According to r2SCAN, tetragonal BaSrTi<sub>2</sub>O<sub>6</sub> (BST50) [P4/mmm, No. 123] has a mean electronic permittivity of 5.84. In the lab, Ba0.5Sr0.5TiO3 (alloy, Pm-3m) shows an electronic permittivity of 5.72 (298 K, square of refractive index, film deposited at 40% OMR, refractive index squared).